Formula	Space group	Method	Remark	Result
tetragonal NpAu$_{2}$Sn$_{2}$	I4/mmm	OFR2	not the ground state	unit cell volume (Z = 2) 232.8 Å³
FeScGeSe5	Cm	r²SCAN+rVV10	-	cell volume 798.7 Å³; number of formula units Z 4
rhombohedral ScSbS$_{3}$	R3c	DFT (PBEsol)	-	unit cell volume (hexagonal axes) 686.4 Å³; number of formula units Z 6
W4Se7S	R3m	PET-OMAD-S+D3(BJ) (machine-learned potential)	-	cell volume (hexagonal axes, 36 atoms) 667.3 Å³
orthorhombic SbTe$_{3}$	Cmcm	r²SCAN+rVV10	-	conventional cell volume 496.8 Å³; number of formula units Z 4
SrNiF6	R-3	r²SCAN+U	-	volume of the unit cell (hexagonal axes, 24 atoms) 321.8 Å³
tetragonal Sr-122 (SrFe$_{2}$As$_{2}$)	I4/mmm	PBE0	-	cell volume (10 atoms) 207.3 Å³
Pb4Ge7C5	Pm	PET-MAD-S 1.6 (machine-learned potential)	-	volume of the conventional unit cell 318.7 Å³; number of formula units Z 1
orthorhombic Sr$_{2}$Fe$_{4}$GeP$_{3}$	Amm2	DFT (r2SCAN)	-	volume of the unit cell (20 atoms) 332.2 Å³
monoclinic FePtCo$_{2}$Pd$_{8}$	Pm	MACE-MPA-0 (machine-learned potential)	-	unit-cell volume 175.1 Å³; number of formula units Z 1
orthorhombic BaHgSnS$_{4}$	Ama2	DFT (PBE)	-	cell volume V 819.6 Å³; number of formula units Z 4
In4NPAs2	P-42m	PET-OMat-S (machine-learned potential)	-	conventional cell volume (8 atoms) 199.4 Å³